First-principles data

Compound  Symmetry  System  Theory  Result
Na₂O₆Si₂Zn  Fdd2  -  DFT-HSE06  calculated largest gap near E_F 5.886 eV; calculated HOMO-LUMO energy gap ΔE_HL 5.886 eV
FeAlSb6  C2/m  121Sb Mössbauer spectrum  r²SCAN+rVV10  site-averaged isomer shift δ_IS (rel. to InSb) -0.99 mm/s
scheelite hafnium germanate  -  Al incorporated on the Ge sublattice  DFT-HSE06  zero-phonon line for electron capture in charge state 0 5.42 eV; lattice relaxation energy for electron capture by the 0 charge state 1.39 eV; ⟨ħω⟩ (e⁻ capture, initial q = 0) 55 meV; HR factor S, lower limit (e⁻ capture, charge state 0) 25.1; classical barrier for nonradiative electron capture in the 0 charge state 2.91 eV; PL band maximum ħω_max for radiative capture of a CBM electron in charge state 0 4.03 eV
CaCu2Zn  P63/mmc  -  DFT-r2SCAN  unscreened Drude plasma energy 6.56 eV; lowest of the three principal unscreened plasma energies 4.25 eV; lowest plasmon energy 4.24 eV; optical transparency window width ΔE above the plasmon 0.00 eV; plasmonic figure of merit −ε′/ε″ at 633 nm 3.4; solar absorptance α_s (opaque) 23 %
InNY₃ (210)  Pm3̄m  -  DFT-r2SCAN  vacuum work function 3.23 eV
CaIrLa₂  R3m  at 6 GPa  DFT-PBEsol  density of electronic states g(E) within roughly 0.2 eV on either side of the Fermi level 1.154 states/eV per atom; Fermi-surface average of v_F 2.558 10⁵ m/s
LaNa₃Te₆Y₂  C2/m  -  r²SCAN+rVV10  a-axis electron effective mass 0.46 m₀; effective mass of electrons along the crystallographic b axis 0.46 m₀; m_e* (⊥ ab) 0.61 m₀
AgAlSnTe₄  I4̄  -  HSE06 with spin–orbit coupling  intrinsic conductivity per unit relaxation time (σ/τ) at T = 600 K 0.00021 ×10¹⁸ per Ω m s; intrinsic conductivity per unit relaxation time (σ/τ) at T = 900 K 0.0090 ×10¹⁸ per Ω m s
YFe2Al2  I4/mmm  spins ferromagnetic  DFT (LDA)  density of electronic states g(E) within roughly 0.4 eV on either side of the Fermi level 1.026 states/eV per atom; near-E_F spin polarization -29.04 %; max. atomic spin moment m_s 1.021 μ_B
MoRhNiAg  P4mm  -  DFT-r2SCAN  density of electronic states g(E) within roughly 0.2 eV on either side of the Fermi level 1.181 states/eV per atom; Fermi-surface average of v_F 2.822 10⁵ m/s
BiVZr  I4/mmm  -  PBEsol+DMFT  maximum long-time d-shell magnetic moment in the paramagnetic phase 0.846 μ_B; largest instantaneous d-shell moment m_inst 1.995 μ_B; mass enhancement m*/m 1.921
AlYZn₁₁  C2/m  -  DFT-r2SCAN  imaginary part of the interband dielectric function at 3 eV 18; imaginary part of the interband dielectric function at 5 eV 4.4
AuPtRhSc  Pmmm  -  DFT-r2SCAN  shear modulus 82.3 GPa; Young's modulus E 215 GPa; Poisson ratio 0.31; ρ 14 g/cm³; bulk modulus under hydrostatic loading 188 GPa; universal anisotropy index (5G_V/G_R + K_V/K_R − 6) 0.33
NSn₂Y₄  I4/mmm  -  DFT-r2SCAN  D(E_F) 0.75 per eV per atom
Zn3Mn2Ta6O20  P1  -  r²SCAN+U  Bader partial charge averaged over Zn sites 1.39 e; Bader partial charge averaged over Mn sites 1.58 e; Bader partial charge averaged over Ta sites 3.03 e; Bader partial charge averaged over O sites -1.28 e
AuCo₄Hf  F4̄3m  -  DFT-r2SCAN  saturation magnetisation μ_0M_s 0.92 T; P(E_F) -50 %
Si (silicon)  -  interstitial N paired with a substitutional N dopant  DFT-HSE06  E_b for Fermi level at the valence band maximum (energy released on pairing) 1.33 eV; E_b for Fermi level in the middle of the gap (energy released on pairing) 2.30 eV; E_b for Fermi level at the conduction band minimum (energy released on pairing) 1.80 eV; E_b for neutral defects (energy released on pairing) 2.30 eV
Ca5ZnO6  C2/m  interstitial O, in the growth that favours it most  r²SCAN with HSE06 band edges  E_f(q = +2, E_F = E_VBM) 1.81 eV; E_f(q = 0, E_F = E_VBM) 1.87 eV; E_f(q = -1, E_F = E_VBM) 4.92 eV; E_f(q = -2, E_F = E_VBM) 8.12 eV
CGe₃  P3m1  -2.4% biaxial strain in the (10-10) plane, other dimensions held  DFT-HSE06  density of electronic states g(E) within roughly 0.2 eV on either side of the Fermi level 0.101 states/eV per atom
P₂Sr₂Zn  Ibam  -  DFT-r2SCAN  directionally averaged hole effective mass (harmonic mean) 0.460 m₀
TiAu2  I4/mmm  Sn substituting for Ti, 11.1% Sn  PBEsol+DMFT  maximum long-time d-shell magnetic moment in the paramagnetic phase 0.483 μ_B; largest instantaneous d-shell moment m_inst 1.690 μ_B
BaO₆SnW  P312  -  DFT-r2SCAN  volume 15.8 Å3/atom
TiZrB2  Amm2  on the lattice of TiTaB2  r²SCAN+rVV10  density of electronic states g(E) within roughly 0.2 eV on either side of the Fermi level 0.613 states/eV per atom; Fermi-surface average of v_F 3.545 10⁵ m/s; intraband plasma frequency ω_p (isotropic average) 4.975 eV; bulk resistivity × MFP, directional mean 9.014 10⁻¹⁶ Ω m²
BaNa₈Sr₃  P3m1  -  DFT-r2SCAN  plasma energy ħω_p 3.11 eV; rms band velocity at the Fermi level 4.72 ×10⁵ m/s; λ × ρ_0 26.2 ×10⁻¹⁶ Ω m²; minimum unscreened plasma frequency 2.37 eV; maximum Drude plasma frequency 3.42 eV; product of bulk resistivity and mean free path (ρ_0λ) along the optimal axis 21.9 ×10⁻¹⁶ Ω m²